Computed values

Formula & Theory & Work of interfacial separation [J/m²] & Shortest interatomic distance across the interface [Å] & Interface dipole [eV] \\
\hline
pyrite-type RuTe$_2$(110)/orthorhombic ThS$_2$(100) & r²SCAN+rVV10 & 0.93 & 2.37 & -0.92 \\
RbBr(100) [Fm3̄m] deposited on Tl₂PtCl₆(100) [Fm3̄m] & r²SCAN+rVV10 & 0.188 & 3.48 & -0.316 \\